Simulation summary

La5PtSb2 (Pbam); r2SCAN+rVV10; λ_dip (reflectance) 430 nm; dip reflectance 36 %